Calculated properties

r2SCAN+rVV10 predicts that trigonal Sr₂BaS₃ (space group P3̄m1, No. 164) (600 K) has a lattice contribution to the thermal conductivity parallel to a of 2.8 W/m·K, a lattice thermal conductivity along [010] of 2.8 W/m·K and a κph ∥ c of 2.8 W/m·K.

r2SCAN gives triclinic Al₂ZnSe₃S (space group P1, No. 1) (600 K) a lattice contribution to the thermal conductivity parallel to a of 4.5 W/m·K, a lattice thermal conductivity along [010] of 4.5 W/m·K and a κph ∥ c of 5.2 W/m·K.

r2SCAN+U predicts that Mg2Ta2VO8 (space group C2/c) (at 300 K) has a lattice contribution to the thermal conductivity parallel to a of 4.8 W/m·K, a lattice thermal conductivity along [010] of 5.5 W/m·K and a κph ∥ c of 6.8 W/m·K.

r2SCAN predicts that rhombohedral Sr₆ScGaB₆O₁₈ (space group R3̄, No. 148) (600 K) has a κ_lat of 1.6 W/m·K, a lattice thermal conductivity without isotope scattering of 1.6 W/m·K, a lattice contribution to the thermal conductivity with 100 nm grains of 1.4 W/m·K, a lattice contribution to the thermal diffusivity of 0.53 mm²/s, a CV of 3.01 MJ/(m³ K) and a heat-capacity-weighted anharmonic linewidth (% of frequency) of 4.7.

r2SCAN predicts that orthorhombic Ni₂Si (600 K) (remark: metallic, and in good metals electrons carry most of the heat; by r2SCAN, their part is 40 W/(m K) at 300 K; the lattice part leaves out scattering by electrons, so may be too high) has a lattice contribution to the thermal conductivity parallel to a of 1.9 W/m·K, a lattice thermal conductivity along [010] of 2.8 W/m·K and a κph ∥ c of 2.3 W/m·K.

r2SCAN gives tetragonal PdGd₂BaO₅ (space group P4/mbm, No. 127) (600 K) a lattice contribution to the thermal conductivity parallel to a of 1.6 W/m·K, a lattice thermal conductivity along [010] of 1.6 W/m·K and a κph ∥ c of 2.1 W/m·K.

r2SCAN predicts that monoclinic HoKP₄O₁₂ (space group C2/c, No. 15) (600 K) has a lattice contribution to the thermal conductivity parallel to a of 1.1 W/m·K, a lattice thermal conductivity along [010] of 0.99 W/m·K and a κph ∥ c of 1.0 W/m·K.

r2SCAN gives monoclinic Ti₂ThO₆ (space group C2/c, No. 15) (600 K) a lattice contribution to the thermal conductivity parallel to a of 2.1 W/m·K, a lattice thermal conductivity along [010] of 2.5 W/m·K and a κph ∥ c of 3.2 W/m·K.

r2SCAN+rVV10 gives orthorhombic MnNa₂Te₂ (space group Ibam, No. 72) (300 K) a lattice contribution to the thermal conductivity parallel to a of 1.5 W/m·K, a lattice thermal conductivity along [010] of 0.86 W/m·K and a κph ∥ c of 1.6 W/m·K.

r2SCAN gives monoclinic Ta₂Sr₃O₈ (space group C2/c, No. 15) (300 K) a lattice contribution to the thermal conductivity parallel to a of 4.1 W/m·K, a lattice thermal conductivity along [010] of 3.6 W/m·K and a κph ∥ c of 4.5 W/m·K.

r2SCAN+rVV10 gives LaHICl (space group P63mc) (at 600 K) a κ_lat of 2.6 W/m·K, a lattice thermal conductivity without isotope scattering of 2.6 W/m·K, a lattice contribution to the thermal conductivity with 100 nm grains of 2.0 W/m·K, a lattice contribution to the thermal diffusivity of 1.8 mm²/s, a CV of 1.44 MJ/(m³ K) and a heat-capacity-weighted anharmonic linewidth (% of frequency) of 3.6.

r2SCAN+U gives monoclinic MnSrP₂O₇ (space group P2₁/c, No. 14) (300 K) a lattice contribution to the thermal conductivity parallel to a of 2.4 W/m·K, a lattice thermal conductivity along [010] of 2.2 W/m·K and a κph ∥ c of 1.8 W/m·K.

r2SCAN+U predicts that tetragonal ZrCoSbO₆ (space group P4₂nm, No. 102) (300 K) has a lattice contribution to the thermal conductivity parallel to a of 8.0 W/m·K, a lattice thermal conductivity along [010] of 8.0 W/m·K and a κph ∥ c of 8.4 W/m·K.

r2SCAN+U predicts that trigonal TaFe₃Ba₃Si₂O₁₄ (space group P321, No. 150) (300 K) has a lattice contribution to the thermal conductivity parallel to a of 1.6 W/m·K, a lattice thermal conductivity along [010] of 1.6 W/m·K and a κph ∥ c of 2.7 W/m·K.

r2SCAN+rVV10 gives MgCdSe2 (space group R3m) (at 300 K) a lattice contribution to the thermal conductivity parallel to a of 8.0 W/m·K, a lattice thermal conductivity along [010] of 8.0 W/m·K and a κph ∥ c of 6.3 W/m·K.

r2SCAN+rVV10 predicts that orthorhombic AlGaInSb₃ (space group Imm2, No. 44) (600 K) has a κ_lat of 6.2 W/m·K, a lattice thermal conductivity without isotope scattering of 6.2 W/m·K, a lattice contribution to the thermal conductivity with 100 nm grains of 3.1 W/m·K, a lattice contribution to the thermal diffusivity of 4.7 mm²/s, a CV of 1.33 MJ/(m³ K) and a heat-capacity-weighted anharmonic linewidth (% of frequency) of 1.5.